compound; symmetry; case; theory; remark; result
geikielite (magnesium titanate); -; neutral oxygen vacancy, O-rich growth conditions; DFT-r2SCAN; -; formation energy 6.41 eV
Sr2Rh3IrGa4; #115; -; DFT-r2SCAN; -; "electrons per atom (filled shells, Ga 4p) 2.1; band centre from the Fermi level (filled shells, Ga 4p) -2.93 eV"
CaAl4S7; Pmn21; S on Al's site, site 4b at 0.12 0.65 0.22; DFT-HSE06; -; "transition level above valence band (+1/0) 1.65 eV; transition level below conduction band (+1/0) 2.87 eV; transition level above valence band (0/-1) 1.66 eV; transition level below conduction band (0/-1) 2.86 eV; transition level above valence band (-1/-3) 3.17 eV; transition level below conduction band (-1/-3) 1.35 eV"
monoclinic zirconia; #14; arsenic incorporated on the oxygen sublattice, 4e (0.43, 0.17, 0.66); DFT-HSE06; further charges may be stable; "transition level above valence band (+3/+1) 2.77 eV; transition level below conduction band (+3/+1) 2.49 eV; transition level above valence band (+1/-1) 3.54 eV; transition level below conduction band (+1/-1) 1.71 eV"
tungsten; #139; -; DFT-r2SCAN; -; "density of states within about 0.2 eV of the Fermi level 0.600 states/eV per atom; mean Fermi velocity 7.716 10⁵ m/s"
VNi5Pt2; #55; -; DFT-r2SCAN; -; "magnetisation 0.28 T; spin polarisation at Fermi level -57 %"
Co2Al; #164; -; DFT-r2SCAN; -; formation energy -0.32 eV per atom
Sr2Rh7P6; P-421m; -; DFT-r2SCAN; -; "permittivity at 633 nm (ε1) 5.2; permittivity at 633 nm (ε2) 21"